DFT results

According to HSE06 hybrid DFT, V₆ZrHfGe₄ (space group Amm2) (-1.2% biaxial strain parallel to (001)) has a strain energy of 4.521 meV/atom and an average in-plane normal stress (+ tensile, − compressive) of -4.067 GPa.

According to MACE-MPA-0 (machine-learned potential), Zr₄Si₂CN (space group P-3m1) (-2.25% equibiaxial strain in (0001), other strain components zero) has a strain energy of 18.62 meV/atom and an average in-plane normal stress (+ tensile, − compressive) of -8.449 GPa.

At the SevenNet-l3i5+D3(BJ) (machine-learned potential) level, Bi₃ScSb₂Te₉ (space group P3m1) (uniaxial strain ε = +0.5% along [11-20]) shows a strain energy of 0.086 meV/atom and a σ (uniaxial, tension positive) of 0.168 GPa.

At the DFT-LDA level, GaK₄Br₅ (space group I4) (+1% biaxial strain parallel to (001)) shows a strain energy of 0.686 meV/atom and an average in-plane normal stress (+ tensile, − compressive) of 0.532 GPa.

According to DFT (PBEsol), AgCuAl2O4 (space group P-6m2) (-0.5% biaxial strain in the (0001) plane) has a strain energy of 0.818 meV/atom and an average in-plane normal stress (+ tensile, − compressive) of -1.830 GPa.

At the r2SCAN+SOC level, ZrAu₃NaTe₄ (space group P-42m) (-1.2% biaxial strain parallel to (100)) shows a strain energy of 1.695 meV/atom and an average in-plane normal stress (+ tensile, − compressive) of -0.753 GPa.

At the r2SCAN+D3(BJ) level, Sb₄S₃SeTe₂ (space group R3m) ([11-20]–[1-100] shear strain: +5.4%) shows a strain energy of 6.154 meV/atom and a tangential stress of 1.320 GPa.

At the DFT-LDA level, SnGeSeTe (space group Pm) (+1.5% biaxial strain parallel to (001)) shows a strain energy of 2.715 meV/atom and an average in-plane normal stress (+ tensile, − compressive) of 1.089 GPa.

At the r2SCAN meta-GGA level, Mg2Ge2PBi3 (space group C2) (+4.5% shear strain between [001] and [010]) shows a strain energy of 3.734 meV/atom and a tangential stress of 0.886 GPa.

At the rSCAN level, Ga₅FeTa (space group P4/mmm) (-2.25% biaxial strain parallel to (001)) shows a strain energy of 11.02 meV/atom and an average in-plane normal stress (+ tensile, − compressive) of -5.416 GPa.

According to non-SCC DFTB (tight binding), Si₅C₃ (space group I-42m) (uniaxial strain ε = -1.5% along [001]) has a strain energy of 1.706 meV/atom and a σ (uniaxial, tension positive) of -2.572 GPa.

At the DFT (PBEsol) level, BaSrZr2O6 (space group Amm2) (+2% biaxial strain in the (100) plane) shows a strain energy of 10.52 meV/atom and an average in-plane normal stress (+ tensile, − compressive) of 5.747 GPa.

According to DFT (PBEsol), ZnWO4 (space group P2/c) (+1% uniaxial strain along [010]) has a strain energy of 0.462 meV/atom and a σ (uniaxial, tension positive) of 1.344 GPa.

According to PET-OMAD-S (machine-learned potential), GaAl₂P₂As (space group I4mm) (+1.5% biaxial strain parallel to (110)) has a strain energy of 4.803 meV/atom and an average in-plane normal stress (+ tensile, − compressive) of 2.958 GPa.

At the MS0 level, Al₄N₃P (space group P-43m) (+0.75% biaxial strain parallel to (001)) shows a strain energy of 0.938 meV/atom and an average in-plane normal stress (+ tensile, − compressive) of 1.787 GPa.

According to MACE-MPA-0 (machine-learned potential), Mg2Zn3Te5 (space group I-4m2) (+0.75% uniaxial strain along [110]) has a strain energy of 0.150 meV/atom and a σ (uniaxial, tension positive) of 0.204 GPa.